PBE0 predicts that the Ca–W complex (Ca_Hf–W_Hf) in monoclinic HfO₂ (remark: the host may rearrange around Ca_Hf–W_Hf(+2); the host may rearrange around Ca_Hf(0)) has a pairing energy ((Ca_Hf-W_Hf)²⁺ formed from Ca_Hf⁰ + W_Hf²⁺, energy released on pairing) of 0.26 eV.
GW (G0W0 from HSE06) predicts that AuGeAs (C2) has a calculated smallest direct gap of 0.82 eV, a quasi-particle pole strength at the valence band top of 0.79, a quasiparticle weight at the conduction band minimum of 0.79 and a calculated minimum vertical band gap in the presence of SOC of 0.80 eV.